{"formula": "YScAl2N4", "sg": "P4mm", "xc": "LC-ωPBE", "volume of the conventional unit cell (8 atoms) [Å³]": 86.79}
{"formula": "LiBa2CuBi2", "sg": "#187", "xc": "r2SCAN meta-GGA", "cell volume V [Å³]": 191.7, "number of atoms in the cell": 6}
{"formula": "Hg2AuInS4", "sg": "#121", "xc": "r2SCAN+rVV10", "volume of the unit cell (16 atoms) [Å³]": 395.4}
{"formula": "BaMn2SbAs", "sg": "#107", "xc": "PET-OMat-S (machine-learned potential)", "remark": "not the ground state", "cell volume V [Å³]": 221.9, "number of formula units Z": 2}
{"formula": "Ba2SrTi3O9", "sg": "Pmm2", "xc": "rigid-ion Morse (force field)", "remark": "doubtful", "unit cell volume (15 atoms) [Å³]": 188.6}
{"formula": "Sc4BBi2", "sg": "#139", "xc": "DFT (PBEsol)", "unit cell volume [Å³]": 310.6, "number of atoms in the cell": 14}
{"formula": "Mg2AlAsN4", "sg": "#31", "xc": "r2SCAN meta-GGA", "unit cell volume [Å³]": 184.2, "number of atoms in the cell": 16}
{"formula": "Mg2ZnO3", "sg": "#15", "xc": "ωB97X", "cell volume [Å³]": 230.6, "number of atoms in the cell": 24}
{"formula": "Re2AlGaSi2", "sg": "#11", "xc": "HSE06 hybrid DFT", "unit cell volume [Å³]": 161.0, "number of formula units Z": 2}
{"formula": "HgZnSTe", "sg": "#160", "xc": "r2SCAN meta-GGA", "unit cell volume (hexagonal axes) [Å³]": 653.0, "number of formula units Z": 6}
{"formula": "ScNbB2", "sg": "#26", "xc": "r2SCAN meta-GGA", "volume of the unit cell [Å³]": 98.28, "number of atoms in the cell": 8, "volume per atom [Å³]": 12.28}
{"formula": "alpha-beryllium sulfate", "xc": "MACE-MPA-0 (machine-learned potential)", "unit-cell volume (12 atoms) [Å³]": 148.5, "volume per atom [Å³]": 12.37}